Computed values

Task: estimate the r2SCAN+rVV10 shifted to the HSE06 gap result for Pt2TeSe3 (space group C2/m, no. 12).
Answer: calculated onset above band gap 0.77 eV, onset of direct absorption at 10 per μm 1.50 eV, direct absorption at 589 nm 46 per μm and efficiency of an ideal solar cell 0.5 μm thick by direct absorption 4.7 %

Q: What does r2SCAN+rVV10+SOC give for NbPt3Se2Te6 (space group P3m1, no. 156)?
A: The formation energy is -0.2 eV per atom.

Q: What does DFT (PBEsol) give for ScRu2P2 (space group I4/mmm)?
A: The formation energy is -1.0 eV per atom.

Q: What does r2SCAN+U+rVV10 shifted to the HSE06 gap give for VNa2Br2Cl2 (space group Cmmm, no. 65)?
A: The refractive index at 589 nm (along a) is 1.74, the refractive index at 589 nm (along b) is 1.73 and the refractive index at 589 nm (along c) is 1.77.

Q: What does r2SCAN meta-GGA give for Nb7Pt (space group R-3m)?
A: The elastic constant (C11) is 281 GPa, the elastic constant (C12) is 144 GPa, the elastic constant (C13) is 151 GPa, the elastic constant (C33) is 291 GPa, the elastic constant (C44) is 73.9 GPa and the elastic constant (C14) is 10.8 GPa.

Q: What does DFT (PBEsol) give for BeRe8Ca2B7 (space group P1, no. 1)?
A: The magnetic moment is 0.0 μB per atom.

Task: estimate the r2SCAN meta-GGA result for SnAgBa2 (space group P21/m, no. 11).
Answer: mean Bader charge (Ba) 1.18 e, mean Bader charge (Ag) -0.95 e and mean Bader charge (Sn) -1.41 e

Q: What does r2SCAN meta-GGA give for Ru2Sc3Si3 (space group Cmcm, no. 63)?
A: The field gradient Vzz (Ru) is -4.77 ×10²¹ V/m², the field gradient's asymmetry (Ru) is 0.52, the quadrupole coupling size (Ru) is 53.0 MHz and the highest NQR line (Ru) is 15.2 MHz.

Q: What does r2SCAN+D3(BJ)-ATM give for C12H12N2Te2 (space group P-1, no. 2) (at 3 GPa)?
A: The calculated smallest direct gap is 1.387 eV.

Task: estimate the r2SCAN meta-GGA result for Ni9Y2Ca (space group R3m, no. 160).
Answer: log moment slope with log volume 1.94 and hydrostatic bulk modulus 135 GPa

Q: What does r2SCAN+U give for CrMn5O8 (space group C2/m, no. 12) (at 600 K)?
A: The frequency below which heat is carried (50%) is 76 cm-1 and the frequency below which heat is carried (90%) is 228 cm-1.

Q: What does r2SCAN+rVV10 give for LaSb3S6 (space group P21/m)?
A: The calculated band gap is 1.1 eV.